Simulation summary

crystal; space group; case; method; remark; result
intermetallic Nb2W; I4/mmm; -; r²SCAN; -; "elastic constant (C11) 321 GPa; elastic constant (C12) 169 GPa; elastic constant (C13) 154 GPa; elastic constant (C33) 306 GPa; elastic constant (C44) 30.0 GPa; elastic constant (C66) 26.6 GPa"
wurtzite-stannite Cu2HgGeS4; Pmn21; p-type conduction; HSE06 with spin–orbit coupling; -; highest power factor over relaxation time (with a coefficient of at least 100 microvolt per K, 300 K) 8.8 ×10¹⁰ W/(m K² s)
Cs2Mg2Po3; C2/m; -; HSE; -; "calculated least direct gap 1.65 eV; calculated band gap with spin-orbit coupling 1.16 eV; calculated least direct gap with spin-orbit coupling 1.18 eV"
magnesium indium selenide (MgIn2Se4); R-3m; -; r2SCAN+rVV10; -; "exfoliation energy 15.7 meV/Å²; exfoliation energy 32 meV/atom; layer ionisation energy 5.57 eV; layer electron affinity 4.33 eV"
AlPO4; P21; -; r²SCAN; -; "elastic constant (C11) 49.8 GPa; elastic constant (C12) -18.7 GPa; elastic constant (C13) -1.9 GPa; elastic constant (C22) 53.6 GPa; elastic constant (C23) 21.1 GPa; elastic constant (C33) 59.4 GPa"
LaY2Ni6; P6/mmm; -; r2SCAN with spin–orbit coupling; -; "orbital moments (spins along c, Ni) 0.037 μB; orbital moments (spins along a, Ni) 0.018 μB"
Ag2GeSe2S; Cmc21; -; r2SCAN and r2SCAN+rVV10; signs depend on the cell's orientation; "ions' part of the Pockels coefficient (r33) -3.42 pm/V; ions' part of the Pockels coefficient (r51) 2.39 pm/V; ions' part of the Pockels coefficient (r23) 1.72 pm/V; ions' part of the Pockels coefficient (r13) 1.61 pm/V; ions' part of the Pockels coefficient (r42) 0.59 pm/V"
MgZrIrRh; F-43m; -; HSE; -; bulk modulus 182 GPa
Sc6Sb2P; P-62m; -; r²SCAN; -; "colour CIELAB (L*) 70; colour CIELAB (a*) 9; colour CIELAB (b*) 5; colour CIELAB (C*) 10"
barium gold tin selenide (BaAu2SnSe4); C2221; -; r2SCAN+rVV10; -; formation energy -0.83 eV per atom
magnesium chromium fluoride (MgCrF4); C2/c; -; r2SCAN+U; -; calculated least direct gap 2.93 eV
CuIn2SbSe2; I-4m2; -; r2SCAN+SOC; -; volume 27.9 Å³ per atom
intermetallic Ca4La4IrRu; I4/mmm; -; mBEEF; -; formation energy -0.27 eV per atom
BaAu2SiSe4; I222; (001) facet, Au-terminated, with 2 Se beneath, from the bulk band edges; HSE; -; surface electron affinity 3.71 eV
film of P21/m HfS3 (001) on P63mc ZnO (11-20); -; -; r2SCAN+rVV10 with HSE06 band edges; -; "valence offset (film less substrate) -0.35 eV; conduction offset (film less substrate) -0.94 eV"
GeAsTe3; P21/m; at a temperature of 300 K; r2SCAN+rVV10; "metallic, and in good metals electrons carry most of the heat; the lattice part leaves out scattering by electrons, so may be too high"; "electronic thermal conductivity by Wiedemann Franz at 300 K (r2SCAN) 5.2 W/(m K); lattice thermal conductivity (a) 0.46 W/(m K); lattice thermal conductivity (b) 1.1 W/(m K); lattice thermal conductivity (c) 0.66 W/(m K)"
CaFeO(AsO4); P212121; -; HSE; -; volume 12.7 Å³ per atom
gold scandium nitride (AuSc4N3); P63/mmc; -; r²SCAN; -; states at the Fermi level 0.34 per eV per atom
intermetallic LaIn2; Imma; (011) facet; r²SCAN; -; surface energy 0.73 J/m²
intermetallic NaPd2Al; P4/mmm; -; r²SCAN; -; "density 6.67 g/cm³; energy above competing phases 22 meV/atom; cohesive energy 3.82 eV/atom; states at Fermi level 0.30 per eV per atom"
PbTeF6; P21/c; -; r²SCAN; -; "bulk over shear modulus 1.57; longitudinal sound speed 2.75 km/s; transverse sound speed 1.61 km/s; mean sound speed 1.79 km/s; Debye temperature 214 K; minimum lattice thermal conductivity 0.54 W/(m K)"
RbVP2S7; C2; -; r2SCAN+rVV10 and HSE06; -; elastic constant (C46) -0.9 GPa
CdGe3Br8; R-3m; -; r2SCAN+rVV10; -; "hole mass (in the ab plane) 2.0 m_e; hole mass (along c) 2.1 m_e"
intermetallic BaIn3; Cmcm; -; r²SCAN; -; "plasma frequency 3.58 eV; rms Fermi velocity 6.13 ×10⁵ m/s; resistivity times mean free path 25.6 ×10⁻¹⁶ Ω m²; lowest plasma frequency 3.01 eV; highest plasma frequency 4.02 eV; resistivity times mean free path along best axis 20.1 ×10⁻¹⁶ Ω m²"